Nb3Sr2Li2O10 (space group I4/mmm, #139) by r2SCAN+rVV10 → magnetic moment 0.00 μB per formula unit
AlCdSbSe (space group R3m, #160) by r2SCAN meta-GGA → magnetic moment 0.00 μB per formula unit
BaRhZnIn2 (space group P4/mmm) by r2SCAN meta-GGA → magnetic moment 0.33 μB per formula unit
PtMo3Se8 (space group R-3, #148) by DFT-LDA (remark: another spin order may be lower) → magnetic moment 3.16 μB per formula unit
FeCN2 (iron carbodiimide) (space group P63/mmc, #194) by HSE06 hybrid DFT (remark: not the ground state) → magnetic moment 4.00 μB per formula unit
α-Zn2BaAs2 by r2SCAN meta-GGA → magnetic moment 0.00 μB per formula unit
PdAl2O4 (palladium aluminate) (space group P2/m, #10) by r2SCAN meta-GGA → magnetic moment 0.00 μB per formula unit
Ba4Ru3O10 (space group Cmce) by RPBE (remark: in its own antiferromagnetic order) → magnetic moment 0.00 μB per formula unit
NaCl-type calcium selenide by vdW-DF-cx → magnetic moment 0.00 μB per formula unit
CrNbC (space group P4/nmm, #129) by r2SCAN meta-GGA → magnetic moment 0.00 μB per formula unit
Ga6Mn2Hf3 (space group Pmmn, #59) by r2SCAN meta-GGA → magnetic moment 0.00 μB per formula unit
Mn3VTe8 (space group R-3m, #166) by HSE06 hybrid DFT → magnetic moment 10.69 μB per formula unit
CuCo3Zr8 (space group C222, #21) by r2SCAN meta-GGA → magnetic moment 1.15 μB per formula unit
WPtSe3 (space group P3, #143) by r2SCAN+rVV10 → magnetic moment 0.00 μB per formula unit
MoFe3Al6Si2 (space group P4/nmm) by GGA-PBEsol (remark: the magnetic order is undecided) → magnetic moment 0.18 μB per formula unit
GaAuO2 (space group R-3m, #166) by HSE06 hybrid DFT → magnetic moment 0.00 μB per formula unit
LiBC2O4F2 (space group Cmcm) by r2SCAN meta-GGA → magnetic moment 0.00 μB per formula unit
Co2Cs3O5 (space group P212121, #19) by HSE06 hybrid DFT → magnetic moment 1.0 μB per formula unit
MnCrB2 (space group Amm2) by r2SCAN meta-GGA (remark: other calculations of this phase find no net moment) → magnetic moment 2.84 μB per formula unit
RuZrPb2O6 (space group I4/m, #87) by GGA-PBEsol (remark: another spin order may be lower) → magnetic moment 2.0 μB per formula unit
Cu2SrGeS4 (space group P3121, #152) by HSE06 hybrid DFT → magnetic moment 0.00 μB per formula unit
Cu2ThSe3 (space group Cmcm) by HSE06 hybrid DFT → magnetic moment 0.00 μB per formula unit
LiSiBO4 (space group Pc, #7) by r2SCAN meta-GGA → magnetic moment 0.00 μB per formula unit
SrGd2O4 (space group Pnma) by HSE06 hybrid DFT → magnetic moment 0.00 μB per formula unit
Ga7Fe5 (space group I4mm, #107) by r2SCAN meta-GGA (remark: another spin order may be lower) → magnetic moment 11.16 μB per formula unit
TaMo3 (space group P4/mmm) by r2SCAN meta-GGA → magnetic moment 0.00 μB per formula unit
BiPt2Gd2Sb (space group P-4m2, #115) by r2SCAN meta-GGA → magnetic moment 0.00 μB per formula unit
AlTlCs2F6 (space group Fm-3m, #225) by r2SCAN+rVV10 → magnetic moment 0.00 μB per formula unit
CuNiCo (space group P3m1, #156) by optB88-vdW (remark: other calculations of this phase find no net moment) → magnetic moment 2.05 μB per formula unit
SrCu9Al4 (space group I4/mcm) by r2SCAN meta-GGA → magnetic moment 0.00 μB per formula unit
GaZnSm2 (space group P4/mmm, #123) by DFT-LDA (remark: another spin order may be lower) → magnetic moment 11.85 μB per formula unit
CuZrSiAs (space group P4/nmm, #129) by r2SCAN+rVV10 → magnetic moment 0.00 μB per formula unit